We ran vdW-DF-cx on the barium calcium telluride Ba2CaTe3 in No. 164 and found that its computed smallest valence-to-conduction band gap at the same k-point is 2.390 eV.

When the niobium platinum selenide NbPtSe4 in No. 8 is calculated with r2SCAN+rVV10, the bulk interlayer spacing is 6.23 Å and the shortest interlayer contact is 3.63 Å.

When the titanium cadmium carbide Ti2CdC in No. 194 is calculated with r²SCAN, the relative increase in electrical resistivity with temperature at 300 K is 0.40 % per K, the ρ(77 K) is 2.1 uOhm cm, the electrical resistivity ρ at 300 K of a 8 nm wire oriented along the most favourable of the three axes is 20 uOhm cm, the current-weighted carrier mean free path ℓ (300 K) is 9.5 nm, the τ_Drude (300 K) is 17 fs and the carrier thermal conductivity at 300 K according to the Wiedemann–Franz law is 45 W/(m·K).

We ran HSE06 on the strontium silver scandium fluoride SrAgScF6 in No. 163 and found that its clamped-ion dielectric permittivity ε(∞) is 2.16, its n is 1.47, its birefringence is 0.042, its reflectance in the transparent region below the gap is 0.036 and its electronic polarizability is 9.79 Å³ per formula unit.

We ran r2SCAN + SOC on HfAs2 (hafnium diarsenide) in No. 62 (remark: The undoped crystal's own electrons and holes change the coefficient by 10 μV/K or more up to 10²⁰ per cm³ at 300 K, up to 10²⁰ at 600 K and up to 10²¹ at 900 K, and the second set's often at heavier doping and lower temperature too. Those values, of which some even have their sign reversed, hang on the overlap, and on giving electrons and holes the same relaxation time. r2SCAN can close a real gap) and found that its ratio of a-axis electrical conductivity to relaxation time at 300 K without doping is 60 ×10¹⁸ per Ω m s, its ratio of a-axis electrical conductivity to relaxation time at 600 K without doping is 63 ×10¹⁸ per Ω m s, its ratio of a-axis electrical conductivity to relaxation time at 900 K without doping is 68 ×10¹⁸ per Ω m s, its σ_b/τ (undoped, 300 K) is 54 ×10¹⁸ per Ω m s, its σ_b/τ (undoped, 600 K) is 60 ×10¹⁸ per Ω m s and its σ_b/τ (undoped, 900 K) is 70 ×10¹⁸ per Ω m s.

We ran r²SCAN on Ge2Os3Sc3Si in No. 189 and found that its ρ_ab (phonon-limited, 300 K) is 534.2 uOhm cm, its ρ_ph(300 K) along c is 39.09 uOhm cm, its electron-phonon coupling parameter is 0.390 and its mean free path of electrons at 300 K is 4.038 nm.

We ran r²SCAN on CuAu5Zn6 in Immm and found that its interband ε_2 at 3 eV is 11 and its interband ε_2 at 5 eV is 3.7.

We ran r²SCAN on ScPdSn in F-43m and found that its cell volume per atom is 21.5 Å3/atom.

When Hf-Si-Al-Ti-O glass (cation ratio Hf:Si:Al:Ti = 54:24:11:11) is calculated with r2SCAN+rVV10 (remark: a learned potential made the glass), the harmonic phonon specific heat at 100 K is 0.143 J/(g K), the harmonic phonon specific heat at 150 K is 0.217 J/(g K), the harmonic phonon specific heat at 200 K is 0.278 J/(g K), the harmonic phonon specific heat at 250 K is 0.325 J/(g K), the harmonic phonon specific heat at 300 K is 0.362 J/(g K) and the harmonic phonon specific heat at 400 K is 0.412 J/(g K).

When the calcium cadmium selenide CaCdSe2 in No. 123 is calculated with r²SCAN, the cell volume per atom is 24.7 Å3/atom.

When the (100) surface plane of titanium niobium carbide Ti3NbC4 in No. 221 is calculated with r²SCAN, the adsorption energy of the undissociated H2 molecule with the r²SCAN meta-GGA is -0.13 eV.

When Fm-3m TaN(100) covered by Pm-3m LaZn(110) is calculated with r2SCAN+rVV10, the work per unit area to separate the interface into two free surfaces is 2.12 J m-2, the shortest nearest-neighbor distance across the interface is 2.23 Å and the contact potential is 0.0873 eV.